Computed values

formula & symmetry & case & functional & result \\
\hline
Y2ZnIn & Fm-3m & - & DFT (PBEsol) & calculated bandgap 0.00 eV \\
CuVO3F & P-1 & - & r2SCAN+U & energy above hull (E_hull) 0.0 meV/atom; crystallographic density D_x 4.59 g/cc \\
potassium amidosulfate (KNH2SO3) & Pbcm & (010) facet, 2 O termination above 2 H & r2SCAN meta-GGA & occupied surface-state level above the bulk VBM 0.24 eV; average surface stress (f_xx + f_yy)/2 (positive in tension) 0.1 N/m \\
Hf2CoIrSb2 & Pm & - & r2SCAN meta-GGA & average Bader charge of Hf 1.66 e; average Bader charge of Co -0.98 e; average Bader charge of Ir -1.77 e; average Bader charge of Sb -0.29 e \\